Simulation summary

O1 Pb1 in P4/ncc, #130 was studied in HSE06+D3, where its computed band gap equals 2.71 eV. As measured, O1 Pb1 (phase not stated) has a band gap of 2.0 eV.